DFT results

compound, symmetry, functional, refractive index at 589 nm at 31° to the c axis, refractive index along the b axis at 589 nm, refractive index at 589 nm in a direction 55° from the a axis
TlPuBr5, C2/c, r2SCAN+rVV10 shifted to the HSE06 gap, 2.37, 2.53, 2.56